Simulation summary

Crystal & Space group & Functional & Result \\
\hline
tetragonal MgScHf & P4/nmm & DFT-r2SCAN & cell volume 137.6 Å³; number of atoms in the cell 6 \\
CuAl2-type Mn2B & - & PBE+D3 & cell volume 103.8 Å³; number of formula units Z 4 \\